| Crystal | Space group | Method | Result |
|---|---|---|---|
| GaCoO₃ | R3̄, no. 148 | r2SCAN+U | cell volume V (hexagonal axes, Z = 6) 272.7 Å³ |
| InRb₂Br₄Cl | I4mm, no. 107 | HSE06 | cell volume V 626.7 Å³; number of formula units Z 2; volume per atom 39.17 Å³ |